First-principles data

- BiMnIn2S6 (space group P-1): r²SCAN elastic stiffness C44 23.5 GPa, elastic stiffness C55 24.4 GPa, elastic stiffness C66 23.1 GPa, elastic stiffness C14 -5.6 GPa, elastic stiffness C15 -1.0 GPa, elastic stiffness C16 5.2 GPa
- C13H18O6 (space group C2): r2SCAN+rVV10 shifted to the HSE06 gap static refractive index n(0) 1.64, ε_inf 2.69, refractive index at 589 nm 1.67, birefringence in the long-wavelength limit 0.112, Δn(589 nm) 0.132, constringence 35
- Mg5Rh4Ga2 (space group P-1): r²SCAN principal component of the electric field gradient at the gallium site -4.60 ×10²¹ V/m², electric field gradient asymmetry η at the gallium nucleus 0.40, absolute value of the nuclear quadrupole coupling constant of gallium 19.0 MHz, highest nuclear quadrupole resonance frequency of gallium 9.76 MHz
- Ba2Cu3InGe4 (space group P-4m2): r²SCAN V/N 21.2 Å³ per atom
- C33H20 (space group I-4): r2SCAN+rVV10 formation energy 0.21 eV atom⁻¹
- BaAc2Mn2O7 (space group I4/mmm): r2SCAN+U number of 5p electrons per barium atom in filled states 5.9, mean energy of the filled barium 5p states measured from the Fermi level -12.10 eV, number of 3d electrons per manganese atom in filled states 4.9, mean energy of the filled manganese 3d states measured from the Fermi level -4.35 eV, number of 6d electrons per actinium atom in filled states 1.1, mean energy of the filled actinium 6d states measured from the Fermi level -4.04 eV
- monolayer PdS2 stacked on monolayer HfSe2: r2SCAN+rVV10 with HSE06 band edges conduction band offset of the top layer with respect to the bottom layer 0.741 eV
- MgSbF5 (space group P21/c): r²SCAN hole effective mass mh* at 7° from [001] 1.4 m_e, effective mass of holes in the b direction 9.4 m_e, hole eff. mass (7° from bc-plane normal) 9.9 m_e
- AgScSe2 (space group P3m1), temperature: 300, bands: hse06, carriers: electrons, doping: 19: phonons at Γ and the response to a field (r2SCAN) static dielectric constant used in AMSET 18.1, effective polar-mode energy Epo 30 meV
- TiNiPt2AlGa (space group Pmm2), 1 + 1 superlattice: HSE12 calculated band gap 0.00 eV
- SrLaIr2Ge4 (space group Amm2): r²SCAN absolute value of the nuclear quadrupole coupling constant of lanthanum 16.5 MHz, highest nuclear quadrupole resonance frequency of lanthanum 3.53 MHz
- MnFeGa (space group Pnma): r²SCAN elastic stiffness C11 211 GPa, elastic stiffness C12 106 GPa, elastic stiffness C13 58.0 GPa, elastic stiffness C22 249 GPa, elastic stiffness C23 51.5 GPa, elastic stiffness C33 243 GPa
- In4Sn2TeS (space group I-4), lattice parameters set to Ga4Sn2TeS values: PBEsol softest optical mode frequency at q = 0 (negative if unstable) -43.66 cm^-1
- CdZn(SeCN)4 (space group I-4): r²SCAN principal component of the electric field gradient at the cadmium site 1.63 ×10²¹ V/m², electric field gradient asymmetry η at the cadmium nucleus 0.00, principal component of the electric field gradient at the zinc site 0.19 ×10²¹ V/m², electric field gradient asymmetry η at the zinc nucleus 0.00, absolute value of the nuclear quadrupole coupling constant of zinc 0.560 MHz, highest nuclear quadrupole resonance frequency of zinc 0.168 MHz
- TiPdSi (space group Pnma): r²SCAN formation energy -0.87 eV atom⁻¹
- Lu11Y5O24 (space group P1): r²SCAN Lu–O nearest-neighbor distance 2.19 Å, Y–O nearest-neighbor distance 2.21 Å